{"formula": "Ti2Pd2GaSb", "sg": "I-42d", "xc": "N12", "unit cell volume (24 atoms) [Å³]": 434.0, "volume per atom [Å³]": 18.08}
{"formula": "AgTlK2F6", "sg": "P2_1/c", "xc": "r2SCAN", "cell volume V (20 atoms) [Å³]": 343.2}
{"formula": "MoWC", "sg": "R3m", "xc": "PBE", "unit cell volume (hexagonal axes, Z = 3) [Å³]": 112.2}
{"formula": "wurtzite indium phosphide", "xc": "PET-OMAD-S (machine-learned potential)", "cell volume [Å³]": 101.7, "number of atoms in the cell": 4}
{"formula": "SnGeSe2", "sg": "Pmn21", "xc": "rev-vdW-DF2", "cell volume [Å³]": 202.7, "number of atoms in the cell": 8, "volume per atom [Å³]": 25.34}
{"formula": "SnMgO2", "sg": "P4/nmm", "xc": "PBE", "unit cell volume (8 atoms) [Å³]": 114.2}
{"formula": "RbNi(SeH)Se", "sg": "P21/m", "xc": "r2SCAN+rVV10", "volume of the unit cell (10 atoms) [Å³]": 240.4}
{"formula": "NbTaTl6Se8", "sg": "P-43m", "xc": "MACE-MPA-0 (machine-learned potential)", "unit cell volume (16 atoms) [Å³]": 498.0}